Computed values

According to r2SCAN+rVV10, Ba4PdAg (space group C2/c) has an E above hull of 56 meV/atom, a crystal binding energy relative to isolated atoms of 2.99 eV per atom, a Fermi-level density of states of 0.82 per eV per atom, an unrenormalised electronic heat capacity coefficient of 11.58 mJ/(mol K²) and a crystal density of 4.50 g cm⁻³.